Calculated properties

r2SCAN+rVV10 run on CoAu2Te5 in P-1, triclinic finished: density = 8.66 g/cm³, energy above competing phases = 25 meV/atom, cohesive energy = 3.24 eV/atom, states at Fermi level = 0.23 per eV per atom
r2SCAN run on CrAl4 in Im-3m, cubic finished: density = 2.93 g/cm³, energy above competing phases = 216 meV/atom, cohesive energy = 3.52 eV/atom
r2SCAN+U run on CuSiO3 in P2/m finished: density = 3.67 g/cm³, energy above competing phases = 46 meV/atom
r2SCAN run on Ba2B10O17 in P-1 finished: density = 3.47 g/cm³
r2SCAN run on Ba3Sr3AuZn2 in Imm2, orthorhombic finished: density = 4.67 g/cm³
r2SCAN run on TaTiGe2 in P2/m, monoclinic finished: density = 9.523 g/cm³, mean distance to the nearest neighbour = 2.611 Å, lattice constant a = 2.994 Å, lattice constant b = 3.771 Å, lattice constant c = 5.959 Å, β of the conventional cell = 104.2 °
r2SCAN+rVV10 run on V4CTe5 in C2/m, monoclinic finished: density = 6.69 g/cm³
r2SCAN run on YSc2O4 in Pm, monoclinic finished: density = 4.97 g/cm³, cohesive energy = 6.98 eV/atom, states at Fermi level = 0.09 per eV per atom
r2SCAN run on Ti3N3F in P4/mmm, tetragonal finished: density = 4.77 g/cm³, energy above competing phases = 5 meV/atom, cohesive energy = 6.40 eV/atom, states at Fermi level = 0.24 per eV per atom
r2SCAN+rVV10 run on glassy antimony-selenium (17 at.% Sb and 83 at.% Se) finished: density = 4.71 g/cm³
r2SCAN+rVV10 run on glassy Si21.9Nb8.7La1.6O67.8 (remark: a learned potential made the glass; the cells have voids) finished: density = 2.89 g/cm³
r2SCAN+rVV10 run on SbP8 in C2/m, monoclinic finished: density = 3.17 g/cm³, energy above competing phases = 21 meV/atom, cohesive energy = 3.44 eV/atom, states at Fermi level = 0.06 per eV per atom
r2SCAN run on CsLuScThTe2 in P4mm, tetragonal finished: density = 7.37 g/cm³, energy above competing phases = 100 meV/atom, cohesive energy = 4.20 eV/atom, states at Fermi level = 0.66 per eV per atom
r2SCAN run on Ba2Pd3O8 in R-3m, rhombohedral finished: density = 6.05 g/cm³, energy above competing phases = 97 meV/atom, cohesive energy = 4.30 eV/atom
r2SCAN+rVV10 run on Sr5P2O2 in Ima2, orthorhombic finished: density = 3.82 g/cm³, energy above competing phases = 47 meV/atom, cohesive energy = 4.54 eV/atom
r2SCAN+rVV10 run on KAgTeS3 in P21/c finished: density = 3.96 g/cm³, energy above competing phases = -10 meV/atom, cohesive energy = 3.13 eV/atom
r2SCAN run on Li4Zn3Si2O8(O2) in C2221 finished: density = 3.69 g/cm³, energy above competing phases = 119 meV/atom, cohesive energy = 4.71 eV/atom
r2SCAN run on Laves phase CsBi2 in Fd-3m finished: density = 7.81 g/cm³, cohesive energy = 2.10 eV/atom, states at Fermi level = 0.44 per eV per atom
r2SCAN+U run on Li4Ag3Fe2Cr3O16 in Cm finished: density = 4.69 g/cm³
r2SCAN+rVV10 run on GePo in P213, cubic finished: density = 7.94 g/cm³, energy above competing phases = 120 meV/atom, cohesive energy = 3.14 eV/atom
r2SCAN run on ZrSnTe in P4/nmm, tetragonal finished: density = 7.60 g/cm³, energy above competing phases = -31 meV/atom, cohesive energy = 4.50 eV/atom, states at Fermi level = 0.22 per eV per atom [experiment: density 7.826 g/cm³ (tetragonal, calculated from X-ray cell)]
r2SCAN run on Ag2CaGe in Fm-3m finished: density = 6.886 g/cm³, mean distance to the nearest neighbour = 2.952 Å, lattice constant a = 6.817 Å, mean distance from the Ag site to its 8 nearest neighbours = 2.952 Å
r2SCAN+D4 run on As2Te3 in P21/c, monoclinic finished: density = 5.64 g/cm³, energy above competing phases = 20 meV/atom [experiment: density 6.1 g/cm³]
r2SCAN+rVV10 run on MgAlSb in P3m1, trigonal finished: density = 3.90 g/cm³, energy above competing phases = 59 meV/atom, cohesive energy = 3.05 eV/atom, states at Fermi level = 0.11 per eV per atom